Computed values

Calculations on Ta<sub>2</sub>O<sub>5</sub>-TiO<sub>2</sub>-Nb<sub>2</sub>O<sub>5</sub> glass (molar ratio 44.6:46.2:9.2) with r²SCAN+rVV10 (remark: a learned potential made the glass) yield a mass density ρ<sub>m</sub> of 6.196 g/cm^3, a Young's modulus of 87.430 GPa, an average number of nearest neighbors per cation of 5.494, an average distance between bonded atoms of 1.944 Å and a formation energy per atom (E<sub>form</sub>) of -3.064 eV per atom.
With a dielectric-dependent hybrid + spin-orbit coupling, we obtain for the junction between CaZrO<sub>3</sub> and LaAl<sub>0.75</sub>Sc<sub>0.25</sub>O<sub>3</sub> on PbTiO<sub>3</sub>(001) (remark: this method failed a lab check: barrier for electrons) an electron barrier from CaZrO<sub>3</sub> into LaAl<sub>0.75</sub>Sc<sub>0.25</sub>O<sub>3</sub> of 0.184 eV.
Calculations on HfZrRuRh [No. 216] with r2SCAN meta-GGA yield a Hf 5d electron count per atom (filled states) of 2.8, a hafnium 5d band centre (filled states only, Fermi level at zero) of -3.24 eV, a Zr 4d electron count per atom (filled states) of 2.9, a zirconium 4d band centre (filled states only, Fermi level at zero) of -3.23 eV, a Ru 4d electron count per atom (filled states) of 7.4 and a ruthenium 4d band centre (filled states only, Fermi level at zero) of -2.95 eV.
With DD-RSH-CAM, we obtain for a missing H atom (v<sub>H</sub>) in LiMg<sub>4</sub>Os<sub>2</sub>H<sub>13</sub> [No. 194] (site 2b, x/a = 0, y/b = 0, z/c = 0.25) (remark: further charges may be stable) an E(0/+) - E<sub>VBM</sub> of 3.91 eV, an E<sub>CBM</sub> - E(0/+) of 1.90 eV, an E(-/0) - E<sub>VBM</sub> of 4.10 eV and an E<sub>CBM</sub> - E(-/0) of 1.70 eV.
With HSE06 hybrid DFT, we obtain for a neutral missing Pd atom (v<sub>Pd</sub>) (site 2 of 4) in Mg<sub>2</sub>TaPd<sub>9</sub> [No. 123] (24-atom host supercell, chemical potentials taken from the elemental phases) (remark: doubtful: it includes the strain energy of another functional's geometry) a ΔE<sub>f</sub> of 1.3 eV.
With r²SCAN+rVV10 shifted to the HSE06 gap, we obtain for Tl<sub>3</sub>Sm<sub>3</sub>NpS<sub>8</sub> [No. 166] (remark: 4f levels left out) a theoretical E<sub>onset</sub> − E<sub>g</sub> of 0.62 eV, an energy at which direct absorption first reaches 10 per micrometre of 3.35 eV, an α<sub>direct</sub> at λ = 589 nm of 0.015 per μm and an ideal PCE at 0.5 μm absorber thickness (direct transitions only) of 8.3 %.
Calculations on a neutral missing Si atom (v<sub>Si</sub>) in kesterite Cu<sub>2</sub>ZnSiTe<sub>4</sub> (Si-rich conditions) with r²SCAN+rVV10 yield a ΔE<sub>f</sub> of 1.6 eV.
Calculations on Sr<sub>3</sub>GaN<sub>3</sub> (0001) [No. 176] (top layer Sr<sub>3</sub>GaN<sub>3</sub>, then Sr<sub>3</sub>GaN<sub>3</sub>) with r2SCAN meta-GGA yield a surface formation energy of 0.6 J m-2.
With r2SCAN meta-GGA, we obtain for Ti<sub>2</sub>Pd<sub>2</sub>Au<sub>2</sub>InAl [No. 115] a formation energy per atom of -0.6 eV per atom.
Calculations on Rb<sub>2</sub>YScSe<sub>4</sub> [No. 10] with r²SCANh yield an average volume per atom of 29 A^3/atom.
Calculations on the I4/mcm Mo<sub>5</sub>Si<sub>3</sub>(110)/P-3m1 BaMg<sub>2</sub>Sb<sub>2</sub>(0001) interface with r²SCAN+rVV10 yield a shortest interatomic distance across the interface of 2.63 Å and an interface dipole potential step ΔV of 1.08 eV.
Calculations on K<sub>2</sub>CaIBr<sub>3</sub> [No. 8] (+3% strain along [010], no Poisson relaxation) with r2SCAN meta-GGA yield a lowest zone-centre optic mode frequency (negative when imaginary) of 40.47 cm⁻¹, an average high-frequency dielectric constant of 2.842 and a long-wavelength index of refraction (isotropic average) of 1.686.
With r2SCAN meta-GGA, we obtain for Ca<sub>2</sub>PdSi<sub>2</sub> [No. 12] a volume-normalised absorption cross-section of a small spherical particle in water over 400–700 nm of 17 μm²/μm³ and a volume-normalised absorption cross-section of a small spherical particle in water over 700–1350 nm of 9.8 μm²/μm³.
Calculations on AlCrO<sub>4</sub> [No. 65] with r²SCAN+U yield a volume magnetization μ<sub>0M</sub> of 0.21 T and a Fermi-level spin polarization of 100 %.
With r2SCAN meta-GGA, we obtain for V<sub>4</sub>MoMn [No. 123] a formation energy per atom of -0.1 eV per atom.
Calculations on NaCdIrH<sub>6</sub> [No. 216] with HSE06 hybrid DFT (remark: without LO-TO splitting) yield a highest optical phonon frequency at Γ of 2146 cm⁻¹.
Calculations on beta-Na<sub>2</sub>PO<sub>3</sub>F with r2SCAN meta-GGA yield an electron band mass of 0.54 m0.
With r2SCAN meta-GGA, we obtain for IrGe<sub>4</sub> [No. 152] an rms vibrational amplitude of iridium along a single axis at T = 0 K of 0.027 Å and an rms vibrational amplitude of germanium along a single axis at T = 0 K of 0.041 Å.
Calculations on the P4/nmm BiOBr(001)/P-3m1 Sm<sub>2</sub>O<sub>2</sub>S(01-11) interface with r²SCAN+rVV10 yield a work of separation W<sub>sep</sub> of 0.370 J m-2, a shortest interatomic distance across the interface of 3.22 Å and an interface dipole potential step ΔV of -0.369 eV.
Calculations on K<sub>2</sub>SrP<sub>2</sub>O<sub>6</sub> [No. 12] with r2SCAN meta-GGA yield a formation energy per atom of -2.6 eV per atom.
Calculations on ZrRu<sub>3</sub>B [No. 221] with r2SCAN meta-GGA yield a real part of the dielectric constant at a wavelength of 633 nm of 17 and an ε″(633 nm) of 13.
Calculations on SiO<sub>2</sub>-B<sub>2</sub>O<sub>3</sub>-ZrO<sub>2</sub> glass (molar ratio 71.4:19:9.5) with r²SCAN+rVV10 (remark: a learned potential made the glass) yield a high-frequency dielectric constant ε<sub>∞</sub> of 2.26 and an ε<sub>s</sub> of 4.22.
With r2SCAN meta-GGA, we obtain for A15 Mo<sub>3</sub>Sn an energy of the highest-frequency phonon mode of 33 meV.
With r²SCAN+rVV10, we obtain for CsLuZnTe<sub>2</sub>Se [No. 63] an average Cs Bader charge of 0.79 e, an average Lu Bader charge of 1.85 e, an average Zn Bader charge of 0.63 e, an average Te Bader charge of -1.07 e and an average Se Bader charge of -1.14 e.